| Formula | Symmetry | Method | Result |
|---|---|---|---|
| MgPtGa5 | P4/mmm | DFT-r2SCAN | main component V_zz of the EFG tensor at Mg -0.10 ×10²¹ V/m²; EFG asymmetry parameter η at the Mg site 0.00; absolute value of eQV_zz/h at the magnesium nucleus 0.469 MHz; highest nuclear quadrupole resonance frequency of magnesium 0.141 MHz |
| C30H30Er2N2O16 | P-1, #2 | r2SCAN+rVV10 | G 10.1 GPa; E 26.4 GPa; Poisson's ratio 0.31; density 2.17 g/cm^3; bulk modulus under hydrostatic loading 18.4 GPa; universal elastic anisotropy index 9.4 |